Task: estimate the DFT-PBEsol result for BaLaIn2 [P4/mmm, tetragonal].
Answer: softest optical mode frequency at q = 0 (negative if unstable) 65.60 cm-1

Task: estimate the DFT-r2SCAN result for PdCuSb2 [P-3m1, trigonal].
Answer: unscreened Drude plasma frequency ħω_p 6.68 eV, minimum Drude plasma frequency over polarization directions 6.07 eV, lowest volume plasmon energy Ep 15.28 eV, −Re(ε)/Im(ε) at a wavelength of 633 nm 1.1, total solar absorptance of an opaque surface 24 % and VLT (10 nm film) 23 %